Simulation summary

Ge2 La1 Ni1 Zn1 in P4/nmm by r2SCAN → hull distance 0.0 meV atom⁻¹, crystal binding energy relative to isolated atoms 4.26 eV atom⁻¹, DOS(EF) 0.36 per eV per atom, γ_band 4.25 mJ/(mol K²), density ρ 7.45 g cm⁻³
Cu5 La4 Pd2 in P2/m by r2SCAN → hull distance 111 meV atom⁻¹, crystal binding energy relative to isolated atoms 4.25 eV atom⁻¹, DOS(EF) 0.63 per eV per atom, γ_band 16.4 mJ/(mol K²), density ρ 7.36 g cm⁻³